{"compound": "orthorhombic CuTe(001)/orthorhombic Gd₃GaO₆(110) junction", "method": "r2SCAN+rVV10", "shortest film–substrate distance [Å]": 2.94, "interface dipole Δ [eV]": 0.23}
{"compound": "Rb3NpF6", "space_group": "P21/c", "method": "r2SCAN+U", "occupation n_2p per F atom": 5.6, "band center ε_2p − E_VBM of occupied F states [eV]": -5.62}
{"compound": "ytterbium oxychloride", "space_group": "R-3m", "system": "neutral Vac(O), under oxygen-rich conditions", "method": "r2SCAN+rVV10", "ΔEf without atomic relaxation [eV]": 4.80, "net magnetic moment change Δμ [μB]": -2}
{"compound": "Ta₃IrAl₂C", "space_group": "Fd-3m", "method": "DFT (r2SCAN)", "Ta-5d N(EF) per eV per Ta atom": 0.46, "Ir-5d N(EF) per eV per Ir atom": 0.41, "Al-3p N(EF) per eV per Al atom": 0.088, "C-2p N(EF) per eV per C atom": 0.081}
{"compound": "BaCaHgBi₂", "space_group": "Cmc2₁", "method": "hybrid DFT (HSE06)", "computed VBM–CBM gap [eV]": 0.12}
{"compound": "ilmenite-type CuVO₃", "space_group": "R-3", "system": "Cl(O)", "method": "hybrid DFT (HSE06)", "remark": "further charges may be stable", "(+/0) CTL above the VBM [eV]": 0.49, "(+/0) CTL below the CBM [eV]": 0.96}
{"compound": "AgInF₅", "space_group": "Immm", "method": "DFT (r2SCAN)", "minimum silver–fluorine bond distance d_min [Å]": 2.02, "minimum indium–fluorine bond distance d_min [Å]": 2.04}
{"compound": "monoclinic Ni₃Sn₄(001)/tetragonal PbTiO₃(100) junction", "method": "r2SCAN+rVV10", "shortest film–substrate distance [Å]": 1.95, "interface dipole Δ [eV]": 0.673}
{"compound": "MgHg₃Se₂Te₂", "space_group": "Cmm2", "method": "GAM", "remark": "without LO-TO splitting", "ω_max(Γ) [cm^-1]": 248}
{"compound": "silver chromite", "space_group": "P2/c", "method": "r2SCAN+U", "frequency of the highest phonon mode [cm^-1]": 684, "highest LO phonon frequency at Γ [cm^-1]": 684, "average phonon wavenumber [cm^-1]": 353, "θD (from mean phonon frequency) [K]": 678, "largest gap in the phonon spectrum [cm^-1]": 8, "ZPE [meV per atom]": 65.7}
{"compound": "Y₃Ni₂Rh₇", "space_group": "R-3m", "method": "DFT (r2SCAN)", "interband ε2 at 3 eV": 16, "interband ε2 at 5 eV": 6.1}
{"compound": "BaB2Se4", "space_group": "Cc", "system": "Be on B's site, site 4a at 0.08 0.48 0.91", "method": "r2SCAN+rVV10 with HSE06 band edges", "remark": "further charges may be stable", "0–0 transition energy for electron capture starting from charge state 0 [eV]": 2.25, "relaxation energy for electron capture in charge state 0 [eV]": 0.73, "avg. phonon energy (e⁻ capture at q = 0) [meV]": 31, "lower bound on the Huang–Rhys factor S for electron capture in charge state 0": 23.8, "classical barrier for nonradiative electron capture in the 0 charge state [eV]": 0.79, "vertical emission energy for radiative electron capture by the 0 state [eV]": 1.52}
{"compound": "La₂MgAlSe₅", "space_group": "Cmc2₁", "method": "r2SCAN+rVV10", "electric field gradient Vzz at Mg [×10²¹ V/m²]": 0.27, "electric field gradient asymmetry η at the magnesium nucleus": 0.23, "unsigned quadrupole coupling constant (QCC) of Mg [MHz]": 1.30, "highest-frequency Mg NQR line [MHz]": 0.386, "electric field gradient Vzz at Al [×10²¹ V/m²]": -0.84, "electric field gradient asymmetry η at the aluminum nucleus": 0.74}
{"compound": "GaAlSe₃", "space_group": "Cmc2₁", "method": "rVV10", "mh* (harmonic average over directions) [m₀]": 0.407, "VRH shear modulus G [GPa]": 18.00, "polycrystalline Young's modulus (Hill) [GPa]": 46.65, "Poisson's ratio (Hill)": 0.296}
{"compound": "MnP-type nickel germanide", "system": "+3% uniaxial deformation along [010], cell otherwise fixed", "method": "DFT-PBEsol", "near-Fermi-level density of states (DOS, window half-width ≈ 0.2 eV) [states/eV per atom]": 0.316, "uniaxial stress (+ tensile, − compressive) [GPa]": 5.897}
{"compound": "germanium disulfide", "space_group": "I-42d", "system": "As(Ge)", "method": "r2SCAN with HSE06 band edges", "(+/0) CTL above the VBM [eV]": 1.82, "(+/0) CTL below the CBM [eV]": 1.88, "(0/-) CTL above the VBM [eV]": 1.98, "(0/-) CTL below the CBM [eV]": 1.72}